Computed values

Q: What does r2SCAN+rVV10 give for a cubic ZrRu(110)/cubic AlSb(110) stack (remark: this method failed a lab check: work of separation)?
A: The ideal work of separation (W_sep) is 2.27 J/m².